Computed values

[PBE0] cubic AlSb (F-43m, #216): frequency of the highest optical mode at Γ with LO–TO splitting = 341 cm^-1, ωLO(Γ) = 341 cm^-1 [lab value: zone-centre LO phonon = 42 meV (infrared reflectivity)]
[vdW-DF3-opt2] Td-WTe₂ (remark: the same as without the splitting, since it is a metal in vdW-DF3-opt2): frequency of the highest optical mode at Γ with LO–TO splitting = 231 cm^-1
[B3LYP] wurtzite CdSe (P63mc): frequency of the highest optical mode at Γ with LO–TO splitting = 196 cm^-1 [lab value: zone-centre LO phonon = 26.1 meV (bulk)]